Simulation summary

Cd3Bi4Sb2 (P-1) by r2SCAN+rVV10 → mass density 8.94 g/cm3, energy relative to competing phases 108 meV atom⁻¹, atomisation energy per atom 2.13 eV per atom, N(EF) 0.39 per eV per atom
LaMnNiSi₂ (I4̄m2) by r2SCAN → plasma frequency ωp 3.76 eV, r.m.s. Fermi speed 5.16 ×10⁵ m/s, resistivity–mean free path product (ρλ) 20.2 ×10⁻¹⁶ Ω m², lowest free-carrier plasma energy 3.37 eV, ωp,max 4.43 eV, electrical resistivity times electron mean free path (ρ·λ) for transport along the best axis 15.5 ×10⁻¹⁶ Ω m²
K₄ZnSb₂ (R3̄m) by PBEsol → computed band gap 0.9 eV
BaTa2Se6 (C2/m) by r2SCAN (remark: doubtful) → conduction-band effective mass 0.93 m_0